Simulation summary

1. triclinic C30H20Cd3N14S12 in P-1: r²SCAN+rVV10 stiffness coefficient c24 -3.2 GPa, stiffness coefficient c25 -0.3 GPa, stiffness coefficient c26 2.3 GPa, stiffness coefficient c34 3.0 GPa, stiffness coefficient c35 -1.2 GPa, stiffness coefficient c36 -1.5 GPa
2. triclinic C29H33BNO2P in P1: r²SCAN+rVV10 stiffness coefficient c44 4.3 GPa, stiffness coefficient c55 6.1 GPa, stiffness coefficient c66 5.2 GPa, stiffness coefficient c14 -0.6 GPa, stiffness coefficient c15 1.0 GPa, stiffness coefficient c16 -0.3 GPa
3. hexagonal GaNi3Sc2 in P6_3/mmc: r2SCAN meta-GGA stiffness coefficient c11 259 GPa, stiffness coefficient c12 71.0 GPa, stiffness coefficient c13 88.4 GPa, stiffness coefficient c33 261 GPa, stiffness coefficient c44 43.7 GPa
4. Ba2FeNbO6 in Fm-3m: r²SCAN+U stiffness coefficient c11 264 GPa, stiffness coefficient c12 115 GPa, stiffness coefficient c44 109 GPa
5. monoclinic Ga2BaGe2O8 in P2_1/c: r2SCAN meta-GGA stiffness coefficient c11 114 GPa, stiffness coefficient c12 49.8 GPa, stiffness coefficient c13 60.6 GPa, stiffness coefficient c22 115 GPa, stiffness coefficient c23 40.7 GPa, stiffness coefficient c33 72.4 GPa
6. tetragonal BiGaIn2 in P4/mmm: r²SCAN+rVV10 (remark: elastically unstable) stiffness coefficient c11 41.4 GPa, stiffness coefficient c12 51.9 GPa, stiffness coefficient c13 45.3 GPa, stiffness coefficient c33 52.2 GPa, stiffness coefficient c44 4.1 GPa, stiffness coefficient c66 14.7 GPa
7. monoclinic Tc3Np2Si4 in P2_1/c: r2SCAN meta-GGA stiffness coefficient c11 241 GPa, stiffness coefficient c12 71.3 GPa, stiffness coefficient c13 102 GPa, stiffness coefficient c22 282 GPa, stiffness coefficient c23 114 GPa, stiffness coefficient c33 232 GPa
8. SrMn3O(PO4)3 in P21/m: r²SCAN+U stiffness coefficient c44 41.4 GPa, stiffness coefficient c55 27.7 GPa, stiffness coefficient c66 51.3 GPa, stiffness coefficient c15 -6.0 GPa, stiffness coefficient c25 -4.1 GPa, stiffness coefficient c35 13.1 GPa